According to DFT (PBE), scandium(III) nitride in P6₃/mmc, No. 194 has a cell volume V of 54.34 Å³, a number of formula units Z of 2 and a volume per atom of 13.58 Å³.
At the r2SCAN meta-GGA level, copper manganese sulfide (CuMn₅S₈) in F4̄3m, No. 216 shows a unit cell volume of 1007 Å³ and a number of atoms in the cell of 56.
At the r²SCAN+rVV10 level, palladium diselenide in P2₁/c, No. 14 shows a cell volume (6 atoms) of 132.0 Å³.
According to r2SCAN meta-GGA, the Ti-Ta-Nb compound Ti₃TaNb in C2/m, No. 12 has a volume of the conventional unit cell (Z = 4) of 351.2 Å³ and a volume per atom of 17.56 Å³.
According to DFT (PBEsol), scandium cobalt aluminum silicide (ScCoAl₄Si) in P4/mmm, No. 123 has a unit cell volume of 107.3 Å³ and a number of atoms in the cell of 7.
According to MACE-MPA-0 (machine-learned potential), BaSrTiHfO6 in I-4 has a unit cell volume (20 atoms) of 271.4 Å³ and a volume per atom of 13.57 Å³.
According to r2SCAN meta-GGA, CsMgZnBO₃Br₂ in R3, No. 146 has a unit cell volume (hexagonal axes, Z = 3) of 681.2 Å³.
At the r2SCAN meta-GGA level, Be2PtSe3 in P42/mmc shows a unit cell volume (Z = 2) of 224.0 Å³.
At the PBEsol0 level, iron tin fluoride (Fe₇Sn₇F₃₄) in C2/m, No. 12 (remark: not the ground state) shows a unit cell volume of 1339 Å³, a number of atoms in the cell of 96 and a volume per atom of 13.95 Å³.
According to PBE+D3, indium monoantimonide has a unit-cell volume (Z = 4) of 282.4 Å³ and a volume per atom of 35.30 Å³.
At the r²SCAN+rVV10 level, potassium silver vanadium oxide (KAg₄VO₄) in F4̄3m, No. 216 shows a volume of the unit cell of 659.6 Å³ and a number of formula units Z of 4.
According to r2SCAN meta-GGA, Tm6YP3S6 in P-31m has a unit cell volume of 380.5 Å³ and a number of formula units Z of 1.